Simulation summary

* BiAgNaCl6 (C2/c, No. 15): r2SCAN+rVV10 volume per atom 26.4 Å³/atom
* Ca2Bi2Se5 (P-3m1): r2SCAN+rVV10 volume per atom 27.8 Å³/atom
* ScAuS2 (R-3m, No. 166): MACE-MPA-0 (machine-learned potential) volume per atom 23.0 Å³/atom
* K7Pb4CuI16 (Pm): HSEsol volume per atom 46.3 Å³/atom
* YLaO2Te (I4mm, No. 107): B3PW91 volume per atom 20.8 Å³/atom
* LaCoP (I41md), +0.8% biaxial strain in the (001) plane: BEEF-vdW volume per atom 19.2 Å³/atom
* MoTi2 (P4/mmm, No. 123): DFT (r2SCAN) volume per atom 16.3 Å³/atom
* GeHf2SiSb2 (P-4m2, No. 115): PET-OMat-S (machine-learned potential) volume per atom 20.5 Å³/atom
* Ni2CuFe3Ge2 (Fmmm, No. 69): DFT (r2SCAN) (remark: doubtful) volume per atom 11.9 Å³/atom
* WBaO4-II: DFT (r2SCAN) volume per atom 14.8 Å³/atom
* MgHfN2 (I41/amd): r2SCAN+rVV10 volume per atom 11.1 Å³/atom
* RbKLiAs (P21/m): hybrid DFT (HSE06) volume per atom 32.2 Å³/atom
* BiAu5Mg4 (P4/mmm, No. 123): DFT (r2SCAN) volume per atom 18.9 Å³/atom
* VReS3Te (P3m1, No. 156): r2SCAN+D3(BJ) volume per atom 19.7 Å³/atom
* In2SbTe (P4/mmm): r2SCAN+rVV10 volume per atom 28.5 Å³/atom
* In2Sc2SeS5 (Cm, No. 8): PET-OMat-S+D3(BJ) (machine-learned potential) volume per atom 23.4 Å³/atom